Simulation summary

According to r2SCAN with HSE06 band edges, Sn on Mg's site in Cu2MgSnS4 in I-42m (remark: further charges may be stable) has a PL FWHM (300 K, hole capture, initial charge 0) of 0.29 eV.

According to r2SCAN with HSE06 band edges, nitrogen at the sulfur position in Mg₂GeS₄ in Pnma, No. 62 (4c lattice site at (0.41, 0.25, 0.28) in reduced coordinates) has a photoluminescence linewidth at 300 K for recombination of a conduction-band electron with the defect in charge state 0 of 0.55 eV.

According to r2SCAN with HSE06 band edges, Be on B's site in MgSn(BO3)2 in R-3 has a photoluminescence linewidth at 300 K for recombination of a conduction-band electron with the defect in charge state 0 of 0.77 eV.

At the r2SCAN+rVV10 with HSE06 band edges level, tellurium on the zinc site in ordered Cd₀.₅Zn₀.₅Te in R3m, No. 160 shows a PL FWHM (300 K, hole capture, initial charge -1) of 0.43 eV.

At the r2SCAN with HSE06 band edges level, calcium on the barium site in Ba₂Ca(BO₃)₂ in C2/m, No. 12 shows a photoluminescence linewidth at 300 K for recombination of a conduction-band electron with the defect in charge state +1 of 0.77 eV.

According to hybrid DFT (HSE06), zinc at the gallium position in alpha-gallium nitride (remark: further charges may be stable) has a photoluminescence linewidth at 300 K for recombination of a conduction-band electron with the defect in charge state 0 of 0.37 eV.

According to r2SCAN+rVV10 with HSE06 band edges, the selenium vacancy in BaAgScTe₂Se in Cmcm, No. 63 (remark: further charges may be stable; By its imaginary polar vibration the perfect crystal would distort at 0 K, and these numbers are for the undistorted form) has a photoluminescence linewidth at 300 K for recombination of a conduction-band electron with the defect in charge state +1 of 0.33 eV.

According to r2SCAN with HSE06 band edges, Al on Ge's site in Mg2GeSe4 in Pnma (remark: further charges may be stable) has a photoluminescence linewidth at 300 K for recombination of a conduction-band electron with the defect in charge state 0 of 0.40 eV.